Computed values

We ran PBEsol on Be₂Pd₃Sr in P6/mmm, hexagonal and found that its electrical resistivity at 300 K is 9 μΩ-cm. We ran PBEsol on MgGeN₂ in R3m, rhombohedral ((0001) plane strained biaxially by -0.75%) and found that its transverse wave speed cT in a polycrystalline solid is 4.011 km/s and its θD^el is 584.8 K. When a 2D sheet of TaTe₂ in P6₃/mmc, hexagonal (2-layer slab) is calculated with PBE+D3(BJ), the cleavage energy Ecl is 0.7 J/m^2. When Ti3PtB4 in Pmmm is calculated with PBE, the enthalpy of formation is -1.0 eV per atom. When VHf₃N₄ in P4/mmm, tetragonal is calculated with r²SCAN (remark: doubtful), the maximum site-projected spin moment is 2.054 μ_B. When a 2D sheet of GeS is calculated with LDA, the calculated minimum direct band gap is 1.669 eV. When AuCu3-type In₃Sc is calculated with PET-OMAD-S (machine-learned potential), the bulk modulus B is 63 GPa. When LiMg2Pd in Fm-3m is calculated with r2SCAN, for the best-conducting or the mean polarisation (remark: above a zero of ε1 at 3.20 eV that is too damped to count), the ħω_p of the lowest plasmon (most conductive polarisation or polarisation average) is 8.70 eV. We ran PBEsol on a 2D sheet of In₂Sb₂TeSe₅ and found that its enthalpy of formation is -0.3 eV per atom. We ran PBEsol on TiO2 in Pnma (+1.5% shear strain between [100] and [010]) and found that its calculated VBM–CBM gap is 3.1 eV. As measured, unstrained TiO2 (phase not stated) has a band gap of 3.2 eV (pure). When NiAs-type IrSn in P63/mmc (+1.6% biaxial strain in the (0001) plane) is calculated with PET-OMat-S (machine-learned potential), the ΔE vs. the undeformed cell is 6.136 meV per atom and the mean in-plane normal stress in the tension-positive convention is 2.918 GPa. When WMoSe2Te2 in P3m1 (-2% biaxial strain in the (0001) plane) is calculated with PW91, the calculated minimum direct band gap is 1.294 eV.